[r2SCAN+SOC] CaC2O2N2 (calcium cyanate) (space group R3c), free carriers (electrons): largest ratio of power factor to scattering time at 300 K = 17 ×10¹⁰ W/(m K² s), largest ratio of power factor to scattering time at 600 K = 17 ×10¹⁰ W/(m K² s), largest ratio of power factor to scattering time at 900 K = 19 ×10¹⁰ W/(m K² s)
[HSE06+SOC] Zn4Si2O7(OH)2·H2O (space group Imm2), holes: largest ratio of power factor to scattering time at 300 K = 16 ×10¹⁰ W/(m K² s), largest ratio of power factor to scattering time at 600 K = 20 ×10¹⁰ W/(m K² s), largest ratio of power factor to scattering time at 900 K = 20 ×10¹⁰ W/(m K² s)
[r2SCAN+SOC] wollastonite-type calcium metagermanate, free carriers (electrons): largest ratio of power factor to scattering time at 300 K = 2.8 ×10¹⁰ W/(m K² s), largest ratio of power factor to scattering time at 600 K = 7.7 ×10¹⁰ W/(m K² s), largest ratio of power factor to scattering time at 900 K = 14 ×10¹⁰ W/(m K² s)
[r2SCAN+SOC] SnBrCl (space group Pnma), free carriers (electrons): largest ratio of power factor to scattering time at 300 K = 11 ×10¹⁰ W/(m K² s), largest ratio of power factor to scattering time at 600 K = 22 ×10¹⁰ W/(m K² s), largest ratio of power factor to scattering time at 900 K = 33 ×10¹⁰ W/(m K² s)
[HSE06+SOC] La3ScO6 (space group R-3), hole carriers (remark: The holes are so heavy that they may hop rather than move in bands, which the calculation assumes): largest ratio of power factor to scattering time at 300 K = 8.6 ×10¹⁰ W/(m K² s), largest ratio of power factor to scattering time at 600 K = 9.6 ×10¹⁰ W/(m K² s), largest ratio of power factor to scattering time at 900 K = 9.6 ×10¹⁰ W/(m K² s)
[HSE06] Cs2KSmCl6 (space group Fm-3m), free carriers (electrons): largest ratio of power factor to scattering time at 300 K = 22 ×10¹⁰ W/(m K² s), largest ratio of power factor to scattering time at 600 K = 42 ×10¹⁰ W/(m K² s), largest ratio of power factor to scattering time at 900 K = 48 ×10¹⁰ W/(m K² s)
[HSE06+SOC] Cs2AgInCl6 double perovskite (space group Fm-3m), electrons: largest ratio of power factor to scattering time at 300 K = 2.3 ×10¹⁰ W/(m K² s), largest ratio of power factor to scattering time at 600 K = 6.3 ×10¹⁰ W/(m K² s), largest ratio of power factor to scattering time at 900 K = 11 ×10¹⁰ W/(m K² s)
[r2SCAN+SOC] GaMoO4F (space group P4/nmm), free carriers (electrons): largest ratio of power factor to scattering time at 300 K = 12 ×10¹⁰ W/(m K² s), largest ratio of power factor to scattering time at 600 K = 25 ×10¹⁰ W/(m K² s), largest ratio of power factor to scattering time at 900 K = 35 ×10¹⁰ W/(m K² s)